Computed values

At the r²SCAN+rVV10 level, amorphous Ge31Sb33Se36 (remark: a learned potential made the glass; this method failed its lab check; its conductivities tend to be low) shows a Allen-Feldman thermal conductivity at 300 K of 0.169 W/(m K) and a thermal diffusivity at 300 K of 0.121 mm²/s.